Simulation summary

crystal, symmetry, method, heat capacity at 50 K and constant volume [J/(mol K)], heat capacity at 100 K and constant volume [J/(mol K)], heat capacity at 200 K and constant volume [J/(mol K)], heat capacity at 298 K and constant volume [J/(mol K)], heat capacity at 600 K and constant volume [J/(mol K)], heat capacity at 1000 K and constant volume [J/(mol K)]
AsBrHg3Se4, #186, r2SCAN+rVV10, 117.0, 174.6, 208.8, 216.9, 222.3, 224.1
N2TiZn, #122, DFT (r2SCAN), 9.6, 28.4, 56.0, 72.8, 91.2, 96.4